When monoclinic V8MgO20 [Pm] is calculated with r2SCAN+rVV10 (remark: the magnetic order is undecided), the total spin moment is 2.00 μB/formula unit. When MgAuAl [Pnma] is calculated with DFT-r2SCAN, the magnetic moment per formula unit is 0.00 μB.